Calculations on v_{Te} in chalcopyrite copper aluminum ditelluride (in the growth that favours it most) with r2SCAN+rVV10 with HSE06 band edges (remark: further charges may be stable) yield a ΔEf(q = -4) with the Fermi energy at the VBM of 10.12 eV. With r2SCAN+rVV10 with HSE06 band edges, we obtain for Mn_{Zn} in orthorhombic zinc beryllium telluride (ZnBeTe2) [Pmn21, No. 31] (in the growth that favours it most) a ΔEf(q = -1) with the Fermi energy at the VBM of 2.65 eV and a ΔEf(q = -2) with the Fermi energy at the VBM of 5.96 eV. Calculations on Ca_{i} in orthorhombic calcium titanate (in the growth that favours it most) with r2SCAN with HSE06 band edges (remark: By its imaginary polar vibration the perfect crystal would distort at 0 K, and these numbers are for the undistorted form) yield a ΔEf(q = +2) with the Fermi energy at the VBM of -3.15 eV and a ΔEf(q = 0) with the Fermi energy at the VBM of 4.69 eV. Calculations on Si on B's site in Li4Ca(BO3)2 [Pnnm] (in the growth that favours it most) with r2SCAN with HSE06 band edges yield a ΔEf(q = +1) with the Fermi energy at the VBM of -1.23 eV, a ΔEf(q = 0) with the Fermi energy at the VBM of 2.27 eV and a ΔEf(q = -1) with the Fermi energy at the VBM of 6.57 eV. Calculations on O_{F} in alpha-calcium pentafluoroaluminate [C2/c, No. 15] (site 4e at 0 0.06 0.25, in the growth that favours it most) with r2SCAN with HSE06 band edges yield a ΔEf(q = +1) with the Fermi energy at the VBM of 0.46 eV, a ΔEf(q = 0) with the Fermi energy at the VBM of 1.64 eV and a ΔEf(q = -1) with the Fermi energy at the VBM of 5.72 eV. With r2SCAN with HSE06 band edges, we obtain for v_{Rb} in rhombohedral rubidium platinum sulfide (RbPt2S3) [R-3m, No. 166] (in the growth that favours it most) (remark: further charges may be stable) a ΔEf(q = 0) with the Fermi energy at the VBM of 1.18 eV and a ΔEf(q = -1) with the Fermi energy at the VBM of 1.39 eV. With r2SCAN with HSE06 band edges, we obtain for Sb_{Co} in orthorhombic CoSbS3 [Pnma, No. 62] (in the growth that favours it most) (remark: further charges may be stable) a ΔEf(q = +2) with the Fermi energy at the VBM of -0.40 eV and a ΔEf(q = +1) with the Fermi energy at the VBM of 0.20 eV. With r2SCAN with HSE06 band edges, we obtain for Ge vacancy in Y3CuGeS7 [P63] (in the growth that favours it most) (remark: further charges may be stable) a ΔEf(q = +2) with the Fermi energy at the VBM of 0.50 eV, a ΔEf(q = +1) with the Fermi energy at the VBM of 1.53 eV, a ΔEf(q = 0) with the Fermi energy at the VBM of 2.67 eV, a ΔEf(q = -2) with the Fermi energy at the VBM of 5.13 eV and a ΔEf(q = -4) with the Fermi energy at the VBM of 8.47 eV. With r2SCAN with HSE06 band edges, we obtain for Al on Zn's site in CaZn2As2 [P-3m1] (in the growth that favours it most) a ΔEf(q = +1) with the Fermi energy at the VBM of -0.25 eV and a ΔEf(q = 0) with the Fermi energy at the VBM of 1.03 eV. With r2SCAN with HSE06 band edges, we obtain for As_{i} in orthorhombic SbO(AsO4) [P212121, No. 19] (in the growth that favours it most) (remark: further charges may be stable) a ΔEf(q = +3) with the Fermi energy at the VBM of -4.34 eV, a ΔEf(q = +2) with the Fermi energy at the VBM of -1.95 eV and a ΔEf(q = +1) with the Fermi energy at the VBM of -0.28 eV. Calculations on N_{S} in monoclinic Zn3TeS2 [Cc, No. 9] (site 4a at 0.4 0.26 0.64, in the growth that favours it most) with r2SCAN with HSE06 band edges yield a ΔEf(q = 0) with the Fermi energy at the VBM of 2.56 eV and a ΔEf(q = -1) with the Fermi energy at the VBM of 2.64 eV. With r2SCAN with HSE06 band edges, we obtain for O_{i} in orthorhombic magnesium metagermanate (MgGeO3) [Pbca, No. 61] (in the growth that favours it most) a ΔEf(q = +1) with the Fermi energy at the VBM of 1.98 eV, a ΔEf(q = 0) with the Fermi energy at the VBM of 3.14 eV, a ΔEf(q = -1) with the Fermi energy at the VBM of 5.64 eV and a ΔEf(q = -2) with the Fermi energy at the VBM of 8.73 eV. Calculations on Cl_{O} in triclinic SrSc2(SeO3)4 [P-1, No. 2] (site 2i at 0.15 0.65 0.9, in the growth that favours it most) with r2SCAN with HSE06 band edges yield a ΔEf(q = +1) with the Fermi energy at the VBM of -0.83 eV, a ΔEf(q = 0) with the Fermi energy at the VBM of 1.99 eV and a ΔEf(q = -1) with the Fermi energy at the VBM of 5.16 eV. Calculations on Sn_{Sb} in marcasite-type ruthenium diantimonide [Pnnm, No. 58] (in the growth that favours it most) with r2SCAN with HSE06 band edges (remark: further charges may be stable) yield a ΔEf(q = +1) with the Fermi energy at the VBM of 0.56 eV and a ΔEf(q = -1) with the Fermi energy at the VBM of 0.75 eV. Calculations on S_{P} in triclinic RuSi4P4 [P1, No. 1] (site 1a at 0.16 0.02 0.32, in the growth that favours it most) with r2SCAN with HSE06 band edges (remark: further charges may be stable) yield a ΔEf(q = +1) with the Fermi energy at the VBM of -0.35 eV, a ΔEf(q = 0) with the Fermi energy at the VBM of 1.67 eV and a ΔEf(q = -1) with the Fermi energy at the VBM of 3.50 eV. With r2SCAN+rVV10 with HSE06 band edges, we obtain for Sb_{Sn} in orthorhombic Ag2CdSnSe2S2 [Fmm2, No. 42] (in the growth that favours it most) a ΔEf(q = +1) with the Fermi energy at the VBM of 0.22 eV, a ΔEf(q = 0) with the Fermi energy at the VBM of 0.88 eV and a ΔEf(q = -1) with the Fermi energy at the VBM of 1.91 eV.